r2SCAN run on Rb2CaH4 in I4/mmm, #139 finished: optical dielectric constant = 2.79, ε_ion = 5.67, refractive index (RI) = 1.67, refractive index anisotropy (Δn) = 0.010, below-gap reflectance = 0.063, αe = 13.2 Å³ per formula unit
HSE06 run on Tl3TiF6 in Immm, #71 finished: optical dielectric constant = 2.92, refractive index (RI) = 1.71, refractive index anisotropy (Δn) = 0.066, below-gap reflectance = 0.068, αe = 18.3 Å³ per formula unit
PBEsol+U run on SrRh2O6 in P-31m, #162 finished: optical dielectric constant = 20.4, ε_ion = 6.05, refractive index (RI) = 4.52, refractive index anisotropy (Δn) = 2.185, below-gap reflectance = 0.406, αe = 25.4 Å³ per formula unit
r2SCAN+U+rVV10 and HSE06 run on α-VTeO4 finished: optical dielectric constant = 4.47, ε_ion = 7.31, refractive index (RI) = 2.12, refractive index anisotropy (Δn) = 0.127, below-gap reflectance = 0.128, αe = 9.94 Å³ per formula unit
HSE06+D3 run on MgSbSe2Cl in P2_1/m, #11 finished: optical dielectric constant = 6.30, min ω_opt(Γ) = 52 cm-1, frequency of the highest optical mode at the Γ point (LO–TO splitting included) = 343 cm-1
HSE06 run on Ca2PtO4 in Pbam, #55 finished: optical dielectric constant = 4.47, refractive index (RI) = 2.11, refractive index anisotropy (Δn) = 0.375, below-gap reflectance = 0.128, αe = 11.2 Å³ per formula unit
HSE06 run on Zr2Pt2GaSb in I-42d, #122 finished: optical dielectric constant = 15.2, refractive index (RI) = 3.90, refractive index anisotropy (Δn) = 0.003, below-gap reflectance = 0.350, αe = 24.5 Å³ per formula unit
r2SCAN run on AgCuCdSiS4 in I-4, #82 finished: optical dielectric constant = 6.46, ε_ion = 3.01, refractive index (RI) = 2.54, refractive index anisotropy (Δn) = 0.007, below-gap reflectance = 0.189, αe = 25.3 Å³ per formula unit